First-principles data

Q: What does r2SCAN+U give for BaCrP2O7 [P-1] (at 300 K)?
A: The κL along a in a single 100 nm grain is 3.0 W/m·K, the phonon thermal conductivity in the b direction inside one 100 nm grain is 0.90 W/m·K and the lattice thermal conductivity along the c axis within a single 100 nm grain is 1.4 W/m·K.

Task: estimate the r2SCAN+rVV10 result for amorphous In59Ga22Al19 oxide (remark: a learned potential made the glass).
Answer: high-frequency relative permittivity (ε∞) 3.91 and static relative permittivity 12.7

Task: estimate the r2SCAN+rVV10 result for Tl2OsI2Br4 [C2/m].
Answer: E above hull 18 meV per atom, cohesion energy 2.95 eV per atom, theoretical density 6.86 g cm⁻³ and formation energy with SOC -0.462 eV per atom

Q: What does DFT-r2SCAN give for Sr3P3N7 [P2/c] (at 600 K)?
A: The ω at 50% κph accumulation (100 nm grains) is 72 cm-1 and the ω at 90% κph accumulation (100 nm grains) is 587 cm-1.

Q: What does r2SCAN+D3(BJ) give for RaMgPH [P3m1] (+0.5% biaxial strain in the (0001) plane) (remark: without LO-TO splitting)?
A: The top zone-centre optical mode is 1032 cm-1.

Q: What does DFT-r2SCAN give for NiAu2Zn4 [I4/mmm]?
A: The PDOS(EF) of nickel 3d orbitals per eV per atom of Ni is 0.50, the PDOS(EF) of gold 5d orbitals per eV per atom of Au is 0.079 and the PDOS(EF) of zinc 3d orbitals per eV per atom of Zn is 0.009.

Q: What does DFT-r2SCAN give for melilite-type Pr2Be2GeO7?
A: The electron mass m* in the basal (ab) plane is 0.49 m0 and the electron effective mass along [001] is 0.70 m0.

Q: What does r2SCAN+SOC give for SrHfGeO5 [C2/c]?
A: The valence-band spin-splitting energy is 0.00 meV, the valence-band linear Rashba/Dresselhaus spin-splitting coefficient is 0.00 eV Å, the spin splitting of the conduction band is 0.00 meV and the spin-splitting strength α in the conduction band is 0.00 eV Å.